Q: What does MACE-MPA-0+D3(BJ) (machine-learned potential) give for a 2D form of BiSbTe₃ (#160) (3 monolayers)?
A: The cleavage energy Ecl is 0.5 J/m2.

Task: estimate the PBE+D3(BJ) result for a sheet of W3NbSe2Te6 (Pm) (2 layers).
Answer: cleavage energy Ecl 0.6 J/m2

Task: estimate the PET-OMAD-S+D3(BJ) (machine-learned potential) result for a sheet of ZrPtS2Se2 (Pm) (2 layers).
Answer: cleavage energy Ecl 0.8 J/m2

Q: What does PBE+D3(BJ) give for a 2D form of Sb₄SSe₂Te₃ (#8) (2 monolayers)?
A: The cleavage energy Ecl is 0.5 J/m2.